Computed values

Task: estimate the r2SCAN+U result for NiSiF6 (R-3) (evaluated at temperature T = 600 K).
Answer: phononic part of the thermal conductivity for heat flow along the crystallographic a axis 4.0 W/m·K, phonon thermal conductivity along b 4.0 W/m·K and phonon thermal conductivity parallel to c 5.3 W/m·K

Q: What does DFT (r2SCAN) give for the (041) surface plane of manganese iron germanide MnFe2Ge3 (Cmmm)?
A: The E_vac − E_F is 4.50 eV.

Q: What does DFT (r2SCAN) give for the calcium cobalt silicide CaCoSi2 (Cmcm)?
A: The unsigned quadrupole coupling constant (QCC) of Co is 34.8 MHz, the highest Co NQR frequency is 7.41 MHz, the V_zz at the Si nucleus is 3.79 ×10²¹ V/m² and the silicon electric field gradient (EFG) asymmetry parameter is 0.17.

Q: What does DFT (r2SCAN) give for the La-Rh-Sn-Bi compound La2Rh4Sn3Bi (P-4m2)?
A: The cell volume per atom is 22.3 Å3/atom.